Simulation summary

Q: What does DFT (PBE) give for ZrGe3O8 in Pmmm, No. 47?
A: The unit cell volume is 128.4 Å³ and the number of formula units Z is 1.

Task: estimate the PET-OMAD-S+D3(BJ) (machine-learned potential) result for YLu2F3Br6 in C2/m, No. 12.
Answer: unit cell volume (Z = 2) 624.2 Å³ and volume per atom 26.01 Å³

Task: estimate the r²SCAN+rVV10 result for Mn3As2 in Ibam.
Answer: unit cell volume 407.0 Å³ and number of formula units Z 4

Q: What does r²SCAN+rVV10 give for MgGa2S4 in I-4?
A: The unit cell volume (14 atoms) is 305.8 Å³.

Task: estimate the DFT (PBEsol) result for YAu3Ga2 in C2/m.
Answer: unit cell volume (Z = 4) 442.7 Å³

Task: estimate the DFT (LDA) result for Ca2SeS2 in C2/m, No. 12.
Answer: unit cell volume (Z = 2) 222.9 Å³

Q: What does HISS give for Hf8C4N in R-3m, No. 166?
A: The unit cell volume (hexagonal axes) is 582.4 Å³ and the number of atoms in the cell is 39.

Task: estimate the DFT (r2SCAN) result for wolframite-type nickel molybdate in P2/c, No. 13.
Answer: unit cell volume (Z = 2) 125.9 Å³